Crystal; Symmetry; Theory; Lowest principal resistivity ρ_min at 300 K (phonon scattering only) [μΩ cm]; Electrical resistivity anisotropy ratio (max/min); Resistivity due to phonon scattering at 77 K, calculated with Ziman's formula [μΩ cm]; Phonon-limited temperature coefficient of resistivity α (300 K) [% per K]; Drude transport lifetime τtr at T = 300 K [fs]; Drude plasma frequency ωp from PBEsol [eV]
Ga2Tc4Nb3; No. 139; DFT (PBEsol); 12.66; 3.52; 1.98; 0.376; 18.8; 3.96